When Gd6NiTe2 [P-62m] is calculated with DFT (r2SCAN), the net magnetic moment is 47.51 μB/formula unit.

We ran DFT (r2SCAN) on TiPdBi [I4/mmm] and found that its net magnetic moment is 1.12 μB/formula unit.

When BeSn$_2$N$_2$ [P6$_3$/mmc] is calculated with r2SCAN+rVV10, the net magnetic moment is 0.00 μB/formula unit.

We ran DFT (r2SCAN) on Pb$_3$SnO$_8$ [P3$_2$21] and found that its net magnetic moment is 0.00 μB/formula unit.

When NaMnTiS$_4$ [P2/m] is calculated with DFT (r2SCAN), the net magnetic moment is 4.00 μB/formula unit.

We ran DFT (PBEsol) on WCrSi [I4/mmm] and found that its net magnetic moment is 0.00 μB/formula unit.

When Pr2Sn2O5S2 [I4/mmm] is calculated with DFT (r2SCAN) (remark: another spin order may be lower), the net magnetic moment is 4.00 μB/formula unit.

When NiO$_2$ [Pnnm] is calculated with r2SCAN+rVV10, the net magnetic moment is 0.00 μB/formula unit.

We ran AM05 on Cu$_4$Fe$_2$SiGeS$_8$ [Pm] (remark: another spin order may be lower) and found that its net magnetic moment is 8.0 μB/formula unit.

When La2S [P-3m1] is calculated with DFT (PBE), the net magnetic moment is 0.00 μB/formula unit.

We ran r2SCAN+rVV10 on Sc$_3$MgAl [Cmcm] and found that its net magnetic moment is 0.98 μB/formula unit.

When LuScW$_2$N$_6$ [Cm] is calculated with r2SCAN+rVV10, the net magnetic moment is 0.00 μB/formula unit.

When CoAg [Cmmm] is calculated with DFT (PBEsol) (remark: another spin order may be lower), the net magnetic moment is 1.66 μB/formula unit.

We ran r2SCAN+U on mullite-type BiMn$_2$O$_5$ and found that its net magnetic moment is 0.00 μB/formula unit.

We ran DFT (PBEsol) on TiIn [P$\bar{6}$m2] and found that its net magnetic moment is 0.45 μB/formula unit.

We ran r2SCAN+U on MgTi$_3$O$_6$ [R$\bar{3}$] and found that its net magnetic moment is 0.00 μB/formula unit.